Simulation summary

PuWN3 (R3c) / r2SCAN / E$_{hull}$: 19 meV per atom / crystal binding energy relative to isolated atoms: 6.17 eV/atom / DOS at the Fermi level: 0.04 per eV per atom / unrenormalized Sommerfeld coefficient γ$_0$: 0.55 mJ/(mol K²) / volumetric mass density: 12.45 g/cc / formation enthalpy with spin-orbit coupling: -1.043 eV/atom
As4 Co6 La1 (P$\bar{6}$m2) / r2SCAN / E$_{hull}$: 129 meV per atom / crystal binding energy relative to isolated atoms: 4.30 eV/atom / DOS at the Fermi level: 0.54 per eV per atom / unrenormalized Sommerfeld coefficient γ$_0$: 14.0 mJ/(mol K²) / volumetric mass density: 8.50 g/cc
La4 Mg1 Te8 Y3 (R$\bar{3}$m) / r²SCAN+rVV10 / E$_{hull}$: 59 meV per atom / crystal binding energy relative to isolated atoms: 4.84 eV/atom / DOS at the Fermi level: 0.63 per eV per atom / unrenormalized Sommerfeld coefficient γ$_0$: 23.8 mJ/(mol K²) / volumetric mass density: 6.26 g/cc / formation enthalpy with spin-orbit coupling: -1.591 eV/atom
FeB-type hafnium monosilicide (HfSi) / r2SCAN / E$_{hull}$: 0.0 meV per atom / crystal binding energy relative to isolated atoms: 6.37 eV/atom / DOS at the Fermi level: 0.19 per eV per atom / unrenormalized Sommerfeld coefficient γ$_0$: 0.90 mJ/(mol K²) / volumetric mass density: 10.14 g/cc / formation enthalpy with spin-orbit coupling: -0.862 eV/atom; vs measured: density = 10.27 g/cm³ (FeB type), formation enthalpy = -142 kJ/mol (298 K)
Ag3 Al3 Mg1 (R$\bar{3}$) / r2SCAN / E$_{hull}$: 50 meV per atom / crystal binding energy relative to isolated atoms: 3.07 eV/atom / DOS at the Fermi level: 0.24 per eV per atom / unrenormalized Sommerfeld coefficient γ$_0$: 3.99 mJ/(mol K²) / volumetric mass density: 5.39 g/cc
Ru2CrGa (P4/mmm) / r2SCAN / E$_{hull}$: 16 meV per atom / crystal binding energy relative to isolated atoms: 4.92 eV/atom / DOS at the Fermi level: 0.44 per eV per atom / unrenormalized Sommerfeld coefficient γ$_0$: 4.16 mJ/(mol K²) / volumetric mass density: 10.16 g/cc
Hf3Fe2Ga4 (C2/m) / r2SCAN / E$_{hull}$: 63 meV per atom / crystal binding energy relative to isolated atoms: 4.81 eV/atom / DOS at the Fermi level: 0.39 per eV per atom / unrenormalized Sommerfeld coefficient γ$_0$: 8.28 mJ/(mol K²) / volumetric mass density: 10.39 g/cc / formation enthalpy with spin-orbit coupling: -0.392 eV/atom
Ti2IrZn5 (Pbam) / r2SCAN / E$_{hull}$: 66 meV per atom / crystal binding energy relative to isolated atoms: 3.30 eV/atom / DOS at the Fermi level: 0.50 per eV per atom / unrenormalized Sommerfeld coefficient γ$_0$: 9.36 mJ/(mol K²) / volumetric mass density: 8.81 g/cc / formation enthalpy with spin-orbit coupling: -0.316 eV/atom
B3 Nb1 V1 (Cmcm) / r2SCAN / E$_{hull}$: 11 meV per atom / crystal binding energy relative to isolated atoms: 6.76 eV/atom / DOS at the Fermi level: 0.36 per eV per atom / unrenormalized Sommerfeld coefficient γ$_0$: 4.20 mJ/(mol K²) / volumetric mass density: 6.38 g/cc
Fe5Sn (C2/m) / r2SCAN / E$_{hull}$: 35 meV per atom / crystal binding energy relative to isolated atoms: 4.40 eV/atom / DOS at the Fermi level: 0.47 per eV per atom / unrenormalized Sommerfeld coefficient γ$_0$: 6.72 mJ/(mol K²) / volumetric mass density: 8.40 g/cc / formation enthalpy with spin-orbit coupling: 0.036 eV/atom
In4 Pd4 Sc3 (Immm) / r2SCAN / E$_{hull}$: 96 meV per atom / crystal binding energy relative to isolated atoms: 4.15 eV/atom / DOS at the Fermi level: 0.43 per eV per atom / unrenormalized Sommerfeld coefficient γ$_0$: 11.1 mJ/(mol K²) / volumetric mass density: 7.82 g/cc
Cu1 La1 Pd1 (C2/m) / r2SCAN / E$_{hull}$: 35 meV per atom / crystal binding energy relative to isolated atoms: 4.52 eV/atom / DOS at the Fermi level: 0.60 per eV per atom / unrenormalized Sommerfeld coefficient γ$_0$: 4.26 mJ/(mol K²) / volumetric mass density: 8.15 g/cc
Hf1 Pd2 Zr1 (Pmc2$_1$) / r2SCAN / E$_{hull}$: 16 meV per atom / crystal binding energy relative to isolated atoms: 5.73 eV/atom / DOS at the Fermi level: 0.73 per eV per atom / unrenormalized Sommerfeld coefficient γ$_0$: 6.84 mJ/(mol K²) / volumetric mass density: 10.69 g/cc / formation enthalpy with spin-orbit coupling: -0.667 eV/atom
YFeSi3 (Cmmm) / r2SCAN / E$_{hull}$: 80 meV per atom / crystal binding energy relative to isolated atoms: 5.01 eV/atom / DOS at the Fermi level: 0.40 per eV per atom / unrenormalized Sommerfeld coefficient γ$_0$: 4.75 mJ/(mol K²) / volumetric mass density: 4.54 g/cc
GdMo2Al4 (I4/mmm) / r2SCAN / E$_{hull}$: 27 meV per atom / crystal binding energy relative to isolated atoms: 4.63 eV/atom / DOS at the Fermi level: 0.49 per eV per atom / unrenormalized Sommerfeld coefficient γ$_0$: 8.05 mJ/(mol K²) / volumetric mass density: 6.26 g/cc
Ge3 Pd4 Si1 (Pm) / r2SCAN / E$_{hull}$: 30 meV per atom / crystal binding energy relative to isolated atoms: 4.53 eV/atom / DOS at the Fermi level: 0.25 per eV per atom / unrenormalized Sommerfeld coefficient γ$_0$: 4.80 mJ/(mol K²) / volumetric mass density: 8.82 g/cc
In1 Pd14 Zr1 (P4/mmm) / r2SCAN / E$_{hull}$: 30 meV per atom / crystal binding energy relative to isolated atoms: 4.44 eV/atom / DOS at the Fermi level: 0.85 per eV per atom / unrenormalized Sommerfeld coefficient γ$_0$: 32.0 mJ/(mol K²) / volumetric mass density: 11.37 g/cc
Cr4 Ga1 Mn1 S8 (F$\bar{4}$3m) / r2SCAN / E$_{hull}$: 13 meV per atom / crystal binding energy relative to isolated atoms: 4.14 eV/atom / DOS at the Fermi level: 0.34 per eV per atom / unrenormalized Sommerfeld coefficient γ$_0$: 11.2 mJ/(mol K²) / volumetric mass density: 3.84 g/cc
Au1 Ga3 Ge2 Y3 (P$\bar{6}$2m) / r2SCAN / E$_{hull}$: 67 meV per atom / crystal binding energy relative to isolated atoms: 4.31 eV/atom / DOS at the Fermi level: 0.47 per eV per atom / unrenormalized Sommerfeld coefficient γ$_0$: 9.99 mJ/(mol K²) / volumetric mass density: 7.40 g/cc / formation enthalpy with spin-orbit coupling: -0.753 eV/atom
Cu2VGe (P4/mmm) / r2SCAN / E$_{hull}$: 95 meV per atom / crystal binding energy relative to isolated atoms: 4.16 eV/atom / DOS at the Fermi level: 0.38 per eV per atom / unrenormalized Sommerfeld coefficient γ$_0$: 3.56 mJ/(mol K²) / volumetric mass density: 8.06 g/cc
InSb2Se (Cm) / r²SCAN+rVV10 / E$_{hull}$: 95 meV per atom / crystal binding energy relative to isolated atoms: 2.97 eV/atom / DOS at the Fermi level: 0.24 per eV per atom / unrenormalized Sommerfeld coefficient γ$_0$: 2.24 mJ/(mol K²) / volumetric mass density: 6.34 g/cc / formation enthalpy with spin-orbit coupling: -0.231 eV/atom
BaZnAlGe2 (I-4m2) / r2SCAN / E$_{hull}$: 53 meV per atom / crystal binding energy relative to isolated atoms: 3.39 eV/atom / DOS at the Fermi level: 0.33 per eV per atom / unrenormalized Sommerfeld coefficient γ$_0$: 3.90 mJ/(mol K²) / volumetric mass density: 5.43 g/cc
Al1 Cu3 (R$\bar{3}$m) / r2SCAN / E$_{hull}$: 91 meV per atom / crystal binding energy relative to isolated atoms: 3.93 eV/atom / DOS at the Fermi level: 0.27 per eV per atom / unrenormalized Sommerfeld coefficient γ$_0$: 2.56 mJ/(mol K²) / volumetric mass density: 7.40 g/cc
Au3 La2 Zn2 (Cmcm) / r2SCAN / E$_{hull}$: 15 meV per atom / crystal binding energy relative to isolated atoms: 3.73 eV/atom / DOS at the Fermi level: 0.60 per eV per atom / unrenormalized Sommerfeld coefficient γ$_0$: 9.87 mJ/(mol K²) / volumetric mass density: 10.5 g/cc / formation enthalpy with spin-orbit coupling: -0.746 eV/atom